First-principles data

Crystal & Space group & Case & Method & Result & lab value \\
\hline
ScRu$_3$B$_2$ & P6/mmm & - & r2SCAN & density 8.15 g/cm³; cohesive energy 6.35 eV/atom; states at Fermi level 0.551 per eV per atom & - \\
KICl$_2$ & R$\bar{3}$m & - & r2SCAN & formation energy -1.2 eV/atom & - \\
LaTi$_3$SnSb$_3$ & Fmmm & - & r2SCAN & density 6.88 g/cm³; energy above competing phases 5 meV/atom; cohesive energy 4.36 eV/atom; states at Fermi level 0.53 per eV per atom & - \\
Sr$_4$Te$_3$O & Pm$\bar{3}$m & - & PBEsol & bulk modulus 39 GPa & - \\
KAuPo & P63/mmc & - & r²SCAN+rVV10 & density 7.59 g/cm³; energy above competing phases 3 meV/atom; cohesive energy 2.98 eV/atom; states at Fermi level 0.05 per eV per atom & - \\
hcp Ag & P6$_3$/mmc & hcp (A3) input geometry & PET-OMAD-S (machine-learned potential) & elastic Debye temperature 255.2 K & Ag (fcc, Fm-3m): Debye temperature 225 K \\
Cd$_3$STe$_2$ & I$\bar{4}$m2 & - & HSE06@PBE & calculated band gap 1.3 eV & - \\
Mg$_3$S$_2$F$_2$ & R$\bar{3}$m & - & PBE & net magnetic moment 0.0 μB/atom & - \\